Calculated properties

According to DFT-r2SCAN, TlScS2 (space group P6_3/mmc, #194) has a hole–LO-phonon Fröhlich coupling αh of 1.25, a polaronic binding energy of a hole of 40 meV, a m* (hole polaron) of 0.48 m_0 and a mean LO phonon frequency ωLO of 31 meV.

According to DFT-HSE06, PbCd3S3Se (space group R3m, #160) (at 2 GPa) has a cell parameter a of 4.197 Å, a lattice parameter c of 43.50 Å, a mass density of 5.403 g/cc, a ⟨dNN⟩ of 2.575 Å, a shortest Cd nearest-neighbour distance of 2.531 Å and a largest Cd–ligand distance in the first coordination shell of 2.613 Å.

At the r2SCAN shifted to the HSE06 gap level, Ba3CuSb2O9 (space group C2/m, #12) shows a calculated absorption onset relative to the band gap of 0.26 eV, a lowest photon energy with direct absorption coefficient α_dir ≥ 10 μm⁻¹ of 3.02 eV, a direct absorption coefficient at 589 nm of 1.3 per μm and an ideal PCE at 0.5 μm absorber thickness (direct transitions only) of 17.2 %.

At the r2SCAN with spin–orbit coupling level, C5H7AgO2 (space group P2_1/c, #14) shows a SOC-induced valence-band spin splitting of 0.00 meV, a valence-band spin-splitting strength αv of 0.00 eV Å, a spin splitting of the conduction band of 0.00 meV and a spin-splitting coefficient αCB of 0.00 eV Å.

At the DFT (LDA) level, Ag3In2GaTe6 (space group C2, #5) shows a volume of 31.0 Å³ per atom.

According to DFT-PBEsol, Al4Ga2SbAs5 (space group R3, #146) (remark: doubtful) has a static relative permittivity of 13.3.

At the r2SCAN with spin–orbit coupling level, Sr2Cu2O5 (space group Pbam, #55) (remark: The undoped crystal's own electrons and holes change the coefficient by 10 μV/K or more up to 10²¹ per cm³ at 300 K, up to 10²¹ at 600 K and up to 10²¹ at 900 K, and the second set's often at heavier doping and lower temperature too. Those values, of which some even have their sign reversed, hang on the overlap, and on giving electrons and holes the same relaxation time. r2SCAN can close a real gap) shows a Sc (undoped, 300 K) of -34 μV/K, a Sc (undoped, 600 K) of -47 μV/K and a Sc (undoped, 900 K) of -54 μV/K.

According to r2SCAN+U, Ba3CrTa2O9 (space group C2/m, #12) has a dE_g/dP of -77.0 meV/GPa, a calculated slope of Eg versus the natural logarithm of volume of 10.7 eV, a calculated aV (lowest direct gap) of 10.4 eV, a d(log moment)/d(log volume) of 0.19 and a bulk modulus of elasticity of 138 GPa.

At the MACE-MPA-0+D3(BJ) (machine-learned potential) level, Cu2CdIn2Se5 (space group Cm, #8) shows a volume of 25.2 Å³ per atom.

At the r2SCAN with HSE06 band edges level, hydrogen in an interstitial position (H_i) in ordered Hf0.5Ti0.5O2 (space group P-1, #2) (in the growth that favours it most) (remark: further charges may be stable) shows a formation energy at the VBM for charge state +1 of -2.24 eV and a formation energy at the VBM for charge state 0 of 1.80 eV.

At the DFT-r2SCAN level, a (110)-oriented Mn5GaSe8 surface (space group F-43m, #216) (Mn3GaSe4 termination above MnSe2) shows a work function Φ of 5.43 eV.

According to DFT-r2SCAN, a (100)-oriented ordered Ta0.5Nb0.5Mn surface (space group P4/mmm, #123) (a half layer of Mn termination above TaNb) has a surface energy σ of 3.62 J/m^2.